Calculations on ScSn3Bi5 in P-6m2 with r2SCAN+rVV10 yield a D_calc of 8.64 g/cm^3, an E_compound − E_competing phases of 213 meV/atom, a cohesion energy of 3.02 eV atom⁻¹ and a total DOS at the Fermi energy of 0.64 per eV per atom.
With r2SCAN+rVV10, we obtain for R-3 CaSnO3(0001) on P42/m La2Pd2O5(110) a separation work of 1.46 J/m^2, a shortest distance across the interface of 2.25 Å and an interface dipole potential of -1.85 eV.
With N12, we obtain for Na2HgTe2 in I4/mmm, tetragonal a conduction-band effective mass of 0.24 m_e.
With r2SCAN+rVV10, we obtain for Ti(0001)/TeO2(101) (paratellurite type) (remark: the interface didn't stay intact; this method failed its lab check) an ideal work of separation (W_sep) of 5.74 J/m^2, an effective work of adhesion min(W_sep, 2γ_metal) of 4.81 J/m^2 and a contact angle (CA) of 0 °.